{"formula": "AgNi5Te8", "sg": "F-43m, cubic", "xc": "r²SCAN", "mean Bader charge (Ag) [e]": 0.00, "mean Bader charge (Ni) [e]": 0.11, "mean Bader charge (Te) [e]": -0.07}
{"formula": "Hf2Ru5SiB2", "sg": "P4/mbm", "xc": "r²SCAN", "resistivity times mean free path along worst axis [×10⁻¹⁶ Ω m²]": 35.3}
{"formula": "Y4NiMn3O12", "sg": "P-1, triclinic", "xc": "r²SCAN+U shifted to the HSE06 gap", "calculated onset above band gap [eV]": 0.17, "onset of direct absorption at 10 per μm [eV]": 2.20, "direct absorption at 589 nm [per μm]": 9.2, "efficiency of an ideal solar cell 0.5 μm thick by direct absorption [%]": 23.3}
{"formula": "Ti4SnC2S", "sg": "P-6m2, hexagonal", "xc": "r²SCAN", "field gradient Vzz (Sn) [×10²¹ V/m²]": -30.3, "field gradient's asymmetry (Sn)": 0.00, "field gradient Vzz (C) [×10²¹ V/m²]": 0.27, "field gradient's asymmetry (C)": 0.00, "field gradient Vzz (S) [×10²¹ V/m²]": 2.20, "field gradient's asymmetry (S)": 0.00}
{"formula": "BiPtSe", "sg": "P3m1, trigonal", "xc": "r²SCAN", "mean Bader basin volume (Bi) [Å³]": 25.3, "mean Bader basin volume (Pt) [Å³]": 21.7, "mean Bader basin volume (Se) [Å³]": 23.7}
{"formula": "MgPd12Bi3", "sg": "P4/mmm, tetragonal", "xc": "r²SCAN", "interband ε2 (0.5 eV)": 50, "interband ε2 (0.75 eV)": 58, "interband ε2 (1 eV)": 45, "interband ε2 (1.25 eV)": 39, "interband ε2 (1.5 eV)": 36, "interband ε2 (2 eV)": 38}
{"formula": "Be5Zn7P8", "sg": "P-4m2, tetragonal", "xc": "r²SCAN", "volume [Å³/atom]": 16.1}
{"formula": "RhZnCu4", "sg": "F-43m, cubic", "xc": "MS-B86bl", "formation energy [eV/atom]": 0.05}
{"formula": "ZrWAg", "sg": "P4/nmm, tetragonal", "xc": "WC", "density of states within about 0.2 eV of the Fermi level [states/eV per atom]": 0.643}
{"formula": "CsHgBiF6", "sg": "P312, trigonal", "xc": "HSE", "remark": "doubtful", "electron effective mass [m_e]": 6.41}
{"formula": "K2B2S7", "sg": "C2/c, monoclinic", "case": "temperature: 300 K", "xc": "r²SCAN", "frequency below which heat is carried in 100 nm grains (50%) [cm-1]": 42, "frequency below which heat is carried in 100 nm grains (90%) [cm-1]": 175}
{"formula": "HfRh3–GaN(0001) interface", "xc": "r²SCAN", "interface energy [J/m²]": 1.41}
{"formula": "CdBe4S3Te2", "sg": "Imm2", "xc": "SCAN", "electron effective mass [m_e]": 0.63}
{"formula": "LaFeO2(O2)", "sg": "P-1", "xc": "r²SCAN+U", "remark": "has imaginary modes; without LO-TO splitting", "highest zone-center phonon [cm-1]": 837}
{"formula": "CdTe", "sg": "I4/m, tetragonal", "xc": "r²SCAN+rVV10", "energy above hull [meV/atom]": 138, "cohesive energy [eV/atom]": 2.30, "density [g/cm³]": 4.88, "formation energy with spin-orbit coupling [eV/atom]": -0.371, "lab value": "CdTe (F-43m): formation enthalpy -92.5 kJ/mol (single crystal, 298 K); CdTe (sphalerite, F-43m): density 5.8569 g/cm³ (298 K, X-ray density); CdTe (β, F-43m): cohesive energy 2.08 eV per atom (298 K)"}
{"formula": "Ag(111)/CaGeN2(101) stack", "xc": "r²SCAN+rVV10", "shortest distance across [Å]": 2.21, "interface dipole [eV]": 1.57}
{"formula": "wurtzite BAs", "sg": "P63mc", "case": "(10-11) surface, ending in B over As, from the bulk band edges", "xc": "r²SCAN", "surface ionization energy [eV]": 4.74}
{"formula": "melt-quenched amorphous 39.1Al2O3-37.7HfO2-17.4SiO2-5.8La2O3 (mol%)", "xc": "r²SCAN+rVV10", "remark": "a learned potential made the glass; this method failed its lab check; its conductivities tend to be low", "Allen-Feldman thermal conductivity (600 K) [W/(m K)]": 1.08}
{"formula": "CoAl2", "sg": "Fddd", "xc": "r²SCAN", "wavelength (dip in reflectance) [nm]": 470, "reflectance (dip in reflectance) [%]": 40}
{"formula": "BaFe3As3", "sg": "P21/m, monoclinic", "xc": "r²SCAN", "mean Bader basin volume (Ba) [Å³]": 27.2, "mean Bader basin volume (Fe) [Å³]": 11.7, "mean Bader basin volume (As) [Å³]": 27.8}
{"formula": "Si3As2S3", "sg": "Imm2, orthorhombic", "case": "temperature: 300, carriers: holes, doping: 19", "xc": "phonons at Γ and the response to a field (r²SCAN+rVV10)", "static permittivity, as AMSET was given it": 9.8, "polar phonon's effective energy [meV]": 43}
{"formula": "FeInO", "sg": "P4/mmm, tetragonal", "xc": "r²SCAN+rVV10", "largest spin moment within a sphere [μB]": 3.34}
{"formula": "Ti4PtLi", "sg": "P4/mmm", "case": "-1.6% biaxial strain in the (110) plane", "xc": "GGA-PBEsol", "lowest optical phonon at the zone centre (negative if imaginary) [cm⁻¹]": 113.9}
{"formula": "GaTaO4", "sg": "C2/m, monoclinic", "xc": "r²SCAN", "electron Frohlich coupling": 3.08, "electron polaron binding [meV]": 253, "electron polaron mass [m_e]": 3.5, "mean longitudinal polar phonon [meV]": 79}